AgBrCl [P2₁/m], uniaxial strain ∥ [010]: +1% by r2SCAN+D3(BJ) => lattice parameter a 6.685 Å, unit-cell parameter b 3.689 Å, cell parameter along the c axis 6.929 Å, calculated density 4.803 g/cm3, mean nearest-neighbour (NN) spacing 2.519 Å, shortest Cl–X distance (X in the first shell) 2.485 Å
Pd₅SiZn₂ [Pbam] by r2SCAN => lattice parameter a 5.417 Å, unit-cell parameter b 10.30 Å, cell parameter along the c axis 4.035 Å, calculated density 10.19 g/cm3, mean nearest-neighbour (NN) spacing 2.492 Å, shortest interatomic contact 2.404 Å
Ag₂CdSnTe₄ [I4̄2m] by r2SCAN => lattice parameter a 6.457 Å, cell parameter along the c axis 13.02 Å, calculated density 5.858 g/cm3, mean nearest-neighbour (NN) spacing 2.790 Å, shortest Ag–X distance (X in the first shell) 2.776 Å, longest center-to-vertex distance in the Ag coordination polyhedron 2.776 Å
Cs2PtH6 [Fm-3m] by HSE06 => lattice parameter a 9.002 Å, calculated density 4.251 g/cm3, mean nearest-neighbour (NN) spacing 1.996 Å; vs lab value: a = 8.95 Å